MoNbPt2Si6W (P1, No. 1) by r2SCAN -> volume of the conventional unit cell 159.1 Å³, number of atoms in the cell 11, volume per atom 14.47 Å³
CuK2NbSe4 (Fddd, No. 70) by r2SCAN+rVV10 -> volume of the conventional unit cell (Z = 8) 1816 Å³
CaNiO3 (P63mc) by r2SCAN+U -> cell volume (Z = 2) 112.2 Å³
Sb2Se5Sn2 (C2/m, No. 12) by r2SCAN+rVV10 -> unit cell volume (18 atoms) 501.1 Å³, volume per atom 27.84 Å³
K2SSe (P63mc, No. 186) by optPBE-vdW -> unit cell volume 259.4 Å³, number of formula units Z 2
IrScSi3 (I4mm, No. 107) by RPBE -> unit cell volume 167.8 Å³, number of formula units Z 2
Hg2PoTe (P4/mmm) by HSE12 -> cell volume (4 atoms) 116.4 Å³
IrPbSn3 (Aem2, No. 39) by PET-MAD-S 1.6 (machine-learned potential) -> unit cell volume 484.1 Å³, number of formula units Z 4
La2Y2PSbBi2 (P2/m) by BEEF-vdW -> unit cell volume 254.8 Å³, number of formula units Z 1
Ti3NbAs5 (Cc) by r2SCAN+rVV10 -> conventional cell volume 676.1 Å³, number of formula units Z 4
CdMg2 (Fm-3m, No. 225) by r2SCAN -> unit cell volume 300.2 Å³, number of atoms in the cell 12, volume per atom 25.02 Å³
Ni3Ge2O5(OH)4 (P31m) by r2SCAN+U+rVV10 -> unit cell volume (Z = 1) 183.6 Å³
Au2Li2S4Ti (I-42m, No. 121) by PBEsol -> volume of the unit cell 358.4 Å³, number of formula units Z 2
MoNb5Sn2 (P-4m2, No. 115) by PET-OMat-S (machine-learned potential) -> conventional cell volume (Z = 1) 148.0 Å³
P2SnSr2 (Cmc21, No. 36) by PBEsol -> unit-cell volume 534.0 Å³, number of formula units Z 4
FeGdNi4 (P-6m2, No. 187) by r2SCAN -> unit cell volume 82.50 Å³, number of formula units Z 1, volume per atom 13.75 Å³
AlBiSe (P21/m) by LDA -> cell volume V 167.3 Å³, number of formula units Z 2
Br6GaW (F-43m, No. 216) by PBEsol+SOC -> volume of the unit cell 1001 Å³, number of formula units Z 4
D022 titanium trialuminide (I4/mmm, No. 139) by HISS -> unit-cell volume (Z = 2) 124.0 Å³
Au4In4LaSc2Y (C2/m, No. 12) by PBEsol -> cell volume V 523.2 Å³, number of atoms in the cell 24
Al3PSb2 (I-4m2) by PET-MAD-S 1.6 (machine-learned potential) -> volume of the conventional unit cell (Z = 2) 315.1 Å³
calcium acetylide (R-3m, No. 166) by PET-MAD-S 1.6 (machine-learned potential) -> unit cell volume (hexagonal axes, 9 atoms) 155.2 Å³
AlGaIn4P6 (Pm, No. 6) by PBE -> volume of the conventional unit cell (Z = 1) 293.3 Å³, volume per atom 24.44 Å³
B20 nickel monosilicide by PET-MAD-S 1.6 (machine-learned potential) -> unit-cell volume 89.33 Å³, number of formula units Z 4, volume per atom 11.17 Å³
Na8Pd3As (R-3m) by r2SCAN -> volume of the conventional unit cell (hexagonal axes) 849.6 Å³, number of atoms in the cell 36
Y2CuIn (Fm-3m) by HSE06 -> unit-cell volume 390.9 Å³, number of formula units Z 4
Ca3InN3 (P63/m, No. 176) by r2SCAN -> cell volume V (Z = 2) 240.7 Å³
mercury(II) metavanadate (C2/m, No. 12) by r2SCAN+rVV10 -> volume of the unit cell (18 atoms) 216.4 Å³, volume per atom 12.02 Å³
MgSe3Sr2 (P-3m1, No. 164) by PBEsol -> unit-cell volume 158.5 Å³, number of formula units Z 1
Cu5In2Sn (I4/mmm, No. 139) by r2SCAN -> unit-cell volume (Z = 2) 249.9 Å³
Se5Y6Zn (C2/m, No. 12) by r2SCAN -> unit cell volume (Z = 2) 583.4 Å³, volume per atom 24.31 Å³
LiZnP (F-43m) by PET-OMAD-S+D3(BJ) (machine-learned potential) -> unit cell volume 174.3 Å³, number of atoms in the cell 12